According to MS-B86bl, Pd9Al2Cd (P-3m1) has a conventional cell volume (12 atoms) of 178.6 Å³.